Calculated properties

HSE06 with spin–orbit coupling predicts that free holes in orthorhombic CsAgCl$_{2}$ has a thermoelectric power at 900 K and a carrier density of 1e+18 cm⁻³ of 765 μV/K, a thermoelectric power at 900 K and a carrier density of 1e+19 cm⁻³ of 567 μV/K, a thermoelectric power at 900 K and a carrier density of 1e+20 cm⁻³ of 368 μV/K and a thermoelectric power at 900 K and a carrier density of 1e+21 cm⁻³ of 170 μV/K. r²SCAN with spin–orbit coupling gives holes in SrAgBi (space group P63/mmc) (remark: The undoped crystal's own electrons and holes change the coefficient by 10 μV/K or more up to 10¹⁹ per cm³ at 300 K, up to 10²⁰ at 600 K and up to 10²⁰ at 900 K, and the second set's often at heavier doping and lower temperature too. Those values, of which some even have their sign reversed, hang on the overlap, and on giving electrons and holes the same relaxation time. r2SCAN can close a real gap) a thermoelectric power at 900 K and a carrier density of 1e+18 cm⁻³ of -79 μV/K, a thermoelectric power at 900 K and a carrier density of 1e+19 cm⁻³ of -71 μV/K and a thermoelectric power at 900 K and a carrier density of 1e+20 cm⁻³ of 12 μV/K.